{"formula": "Tm3Co2Ge4", "sg": "C2/m", "xc": "r2SCAN", "energy above the convex hull [meV atom⁻¹]": 1, "DOS at EF [per eV per atom]": 0.46, "Sommerfeld constant without mass enhancement [mJ/(mol K²)]": 9.81, "ρ_calc [g/cm^3]": 9.38, "total magnetic moment μ_tot excluding 4f electrons [μB per formula unit]": 0.00}
{"formula": "Al2O3 (aluminum(III) oxide)", "sg": "#61", "measured": "Al2O3 (phase not stated): standard entropy = 12.5 cal/(mol K) (298 K, heat capacity integration)", "xc": "r2SCAN", "vibrational entropy S_vib at T = 50 K [J/(mol K)]": 0.5, "vibrational entropy S_vib at T = 100 K [J/(mol K)]": 4.5, "vibrational entropy S_vib at T = 200 K [J/(mol K)]": 25.5, "vibrational entropy S_vib at T = 298 K [J/(mol K)]": 51.5, "vibrational entropy S_vib at T = 600 K [J/(mol K)]": 119.0, "vibrational entropy S_vib at T = 1000 K [J/(mol K)]": 178.0}
{"formula": "CsTeF5 (caesium pentafluorotellurate(IV))", "sg": "#62", "xc": "r2SCAN", "heat capacity at 50 K and constant volume [J/(mol K)]": 61.6, "heat capacity at 100 K and constant volume [J/(mol K)]": 95.2, "heat capacity at 200 K and constant volume [J/(mol K)]": 134.4, "heat capacity at 298 K and constant volume [J/(mol K)]": 151.9, "heat capacity at 600 K and constant volume [J/(mol K)]": 168.0, "heat capacity at 1000 K and constant volume [J/(mol K)]": 172.2}
{"formula": "Ce2NpTaN6", "sg": "#14", "xc": "r2SCAN", "energy above the convex hull [meV atom⁻¹]": 32, "cohesive energy (E_coh) [eV atom⁻¹]": 6.42, "DOS at EF [per eV per atom]": 0.66, "Sommerfeld constant without mass enhancement [mJ/(mol K²)]": 15.6, "ρ_calc [g/cm^3]": 9.62, "formation energy per atom including spin-orbit coupling [eV atom⁻¹]": -1.547}